First-principles data

Pd$_{14}$FeW (P4/mmm) was studied in r2SCAN, where its tungsten electric field gradient (V$_{zz}$) equals -3.15 ×10²¹ V/m², its η$_{Q}$(W) equals 0.00, its iron electric field gradient (V$_{zz}$) equals -2.10 ×10²¹ V/m² and its η$_{Q}$(Fe) equals 0.00.

RhLaAs (P6$_{3}$/mmc) was studied in r2SCAN, where its ρλ along the worst axis equals 83.0 ×10⁻¹⁶ Ω m².

SiPN$_{3}$ (Cc) was studied in r2SCAN, where its electron effective mass along [101] equals 0.24 m_0, its effective mass of electrons along the crystallographic b axis equals 2.7 m_0 and its electron effective mass in a direction tilted 28 degrees from the a axis equals 2.7 m_0.

ZnIrFeTa (F$\bar{4}$3m) was studied in r2SCAN + SOC, where its magnetocrystalline anisotropy energy per unit volume equals -8.37 MJ/m³ and its E$_{MAE}$ equals -3.0 meV per magnetic atom.